Computed values

When Pd1 Pt1 V4 (No. 10) is calculated with DFT-PBEsol, the volume of the conventional unit cell (6 atoms) is 81.55 Å³ and the volume per atom is 13.59 Å³.
When Ag1 Cu1 Hf1 P2 (No. 8) is calculated with PET-OMat-S (machine-learned potential), the volume of the conventional unit cell (Z = 2) is 172.9 Å³ and the volume per atom is 17.29 Å³.
When Zr2Ni2Sb (P4/mbm) is calculated with DFT-r2SCAN, the volume of the conventional unit cell is 171.7 Å³ and the number of atoms in the cell is 10.
We ran DFT-r2SCAN on Ba2 La1 O6 Ta1 (No. 14) and found that its volume of the conventional unit cell (Z = 2) is 323.8 Å³.
When NiIn4 (I4/mmm) is calculated with DFT-PBE, the volume of the conventional unit cell (Z = 2) is 225.0 Å³.
We ran DFT-r2SCAN on B1 La1 Pt3 (No. 99) and found that its volume of the conventional unit cell (5 atoms) is 83.75 Å³ and its volume per atom is 16.75 Å³.
We ran DFT-PBEsol on Ga1 In1 P1 Sb1 (No. 156) and found that its volume of the conventional unit cell (4 atoms) is 107.9 Å³.
We ran r2SCAN+rVV10 on Al1 Bi1 O3 (No. 8) and found that its volume of the conventional unit cell (10 atoms) is 116.8 Å³.
When Al1 Cu2 Fe2 In1 (No. 187) is calculated with DFT-PBE, the volume of the conventional unit cell is 84.18 Å³ and the number of formula units Z is 1.
We ran DFT-r2SCAN on Ba1 Os2 P2 (No. 139) and found that its volume of the conventional unit cell is 201.6 Å³ and its number of formula units Z is 2.
We ran DFT-r2SCAN on beta-NiGa and found that its volume of the conventional unit cell is 23.84 Å³ and its number of atoms in the cell is 2.
We ran DFT-PBEsol on Ni1 Pd2 Si6 (No. 139) and found that its volume of the conventional unit cell is 267.9 Å³ and its number of formula units Z is 2.